crystal  space group  method  result
potassium gallium hydride K2GaH5  P4/mmm  PET-MAD-S 1.6+D3(BJ) (machine-learned potential)  cell volume V (8 atoms) 121.1 Å³
Cd6S5Se  P3m1  DFT-LDA  conventional cell volume 294.1 Å³; number of atoms in the cell 12
intermetallic Mg6Ir2Au  P-3m1  PET-OMAD-S (machine-learned potential)  cell volume 151.6 Å³; number of atoms in the cell 9
intermetallic ZrNbNi2  Pm  GGA-PBEsol  conventional cell volume 60.56 Å³; number of formula units Z 1
SnPbSeS  Cm  vdW-DF3-opt2  unit cell volume 209.8 Å³; number of atoms in the cell 8
Al4Ga3BN8  P3m1  r²SCAN  unit cell volume 164.2 Å³; number of formula units Z 1
niobium osmium oxide NbOsO4  Cmmm  r²SCAN  unit cell volume 135.3 Å³; number of atoms in the cell 12
MgHg4S4Te  I-4m2  r²SCAN  volume of the conventional unit cell 541.5 Å³; number of formula units Z 2
magnesium methanide  Fm-3m  GGA-PBEsol  unit cell volume 159.4 Å³; number of atoms in the cell 12; volume per atom 13.29 Å³
ordered Cs2Si2Te1.5Se3.5  Cc  r2SCAN+rVV10  volume of the conventional unit cell (72 atoms) 2650 Å³
niobium telluride Nb5Te4  I4/m  HSE  volume of the unit cell (Z = 2) 388.0 Å³
intermetallic LiZrPdGa  F-43m  TPSS  unit-cell volume 249.7 Å³; number of formula units Z 4
magnesium tungsten oxide Mg3WO6  R-3  r²SCAN  unit cell volume (hexagonal axes, Z = 6) 626.4 Å³
intermetallic Sr6NiCdSn  Immm  r²SCAN  unit cell volume (36 atoms) 1336 Å³; volume per atom 37.11 Å³
C5H8Cl8V2O5  P21/c  rVV10  unit cell volume 1664 Å³; number of atoms in the cell 112
BAl3N2As2  P3m1  HISS  volume of the conventional unit cell 115.6 Å³; number of atoms in the cell 8
In3NAs2  P3m1  GGA-PBEsol  conventional cell volume (6 atoms) 141.7 Å³
titanium mercury nitride Ti2HgN  P63/mmc  r²SCAN  unit cell volume (8 atoms) 113.3 Å³; volume per atom 14.16 Å³
rhodium telluride Rh2Te  Fm-3m  GGA-PBEsol  unit cell volume (Z = 4) 213.2 Å³; volume per atom 17.77 Å³
yttrium scandium arsenide YSc2As3  P4/mmm  BLYP  unit cell volume (Z = 2) 277.6 Å³; volume per atom 23.13 Å³
GaInZnTe2Se2  C2  N12  cell volume (14 atoms) 402.5 Å³
SnSi5Ge6  P3m1  GGA-PBE  conventional cell volume 280.3 Å³; number of atoms in the cell 12
RbHgCrF6  Imma  PBE+U  cell volume V (Z = 4) 609.8 Å³
intermetallic Y2Cu2Zn  P4/mbm  r²SCAN  unit-cell volume 199.9 Å³; number of atoms in the cell 10